First-principles data

Formula & experiment & Method & Remark & Conduction offset (film less substrate) [eV] \\
\hline
tetragonal AgGaSe$_2$ (101) on chalcopyrite MgGeP$_2$ (101), coincidence cell 2 & - & HSE06 & this method missed its lab check & -0.50 \\
cubic ZnSe (100) on cubic GaAs (100), coincidence cell 2 & the interface of GaAs with ZnSe: conduction band offset = 0.113 eV (in size, internal photoemission) & HSE06 & this method missed its lab check & 0.43 \\
F-43m GaAs(110) on F-43m AlP(110) & - & r2SCAN+rVV10 & this method missed its lab check & 0.08 \\